Simulation summary

| Crystal | Symmetry | Functional | Result |
|---|---|---|---|
| HfTiPd4Al2 | No. 187 | DFT-PBEsol | cell volume 128.4 Å³; number of formula units Z 1 |
| pyrochlore Lu2Ti2O7 | Fd-3m | hybrid DFT (HSE06) | cell volume (88 atoms) 997.9 Å³ |
| CePu2O4 | No. 227 | r2SCAN+U | cell volume 996.8 Å³; number of atoms in the cell 56 |
| LaMnSiN | No. 129 | PET-OMat-S (machine-learned potential) | cell volume 125.9 Å³; number of atoms in the cell 8 |
| Cs3Cu2I5 | No. 62 | AM05 | cell volume (Z = 4) 1778 Å³ |
| Cu3SiTe4 | No. 121 | PET-OMat-S (machine-learned potential) | cell volume (Z = 2) 418.7 Å³; volume per atom 26.17 Å³ |
| Pb2ZrHfO6 | P4mm | BLYP | cell volume 153.3 Å³; number of formula units Z 1 |
| Sr2PtNiO6 | No. 148 | DFT (r2SCAN) | cell volume (hexagonal axes) 353.0 Å³; number of formula units Z 3 |
| Hg3InGa2Te3I3 | No. 157 | HSE06+D3(BJ) | cell volume (12 atoms) 392.1 Å³; volume per atom 32.68 Å³ |
| KBiHf2O6 | Amm2 | PET-OMat-S (machine-learned potential) | cell volume 287.7 Å³; number of atoms in the cell 20 |
| Rb4NaPa3Te8 | No. 166 | r2SCAN+rVV10 | cell volume (hexagonal axes, Z = 3) 1836 Å³ |
| zinc-blende ZnS | - | PET-MAD-S 1.6 (machine-learned potential) | cell volume 156.7 Å³; number of formula units Z 4 |
| C15H20BrNO3 | No. 4 | r2SCAN+rVV10 | cell volume (Z = 2) 713.6 Å³ |
| In3GaTe4 | P3m1 | r2SCAN+D3(BJ) | cell volume 274.4 Å³; number of atoms in the cell 8 |
| potassium auride | No. 225 | hybrid DFT (HSE06) | cell volume (Z = 4) 321.3 Å³; volume per atom 40.16 Å³ |
| nickel monoboride | No. 141 | SCAN | cell volume (Z = 8) 125.6 Å³ |
| CsAgF2 | No. 123 | DFT-PBEsol | cell volume 82.99 Å³; number of atoms in the cell 4; volume per atom 20.75 Å³ |
| Sc5Ag4Zn | No. 123 | DFT-PBEsol | cell volume 190.8 Å³; number of atoms in the cell 10 |
| LaAgO3 | No. 221 | SevenNet-l3i5 (machine-learned potential) | cell volume 69.29 Å³; number of atoms in the cell 5 |
| PbBi5O7(NO3)4F | No. 1 | optB86b-vdW | cell volume (Z = 1) 389.7 Å³; volume per atom 12.99 Å³ |
| ZrMoN | P4/nmm | DFT (LDA) | cell volume (Z = 2) 77.59 Å³ |
| Ca2LaYGa4Si3Ge | Cm | DFT (r2SCAN) | cell volume 523.7 Å³; number of atoms in the cell 24; volume per atom 21.82 Å³ |
| In3Al3As4Bi2 | No. 8 | DFT-PBEsol | cell volume 677.1 Å³; number of atoms in the cell 24 |
| CaCu4P2 | No. 136 | PET-MAD-S 1.6 (machine-learned potential) | cell volume (Z = 2) 198.4 Å³; volume per atom 14.17 Å³ |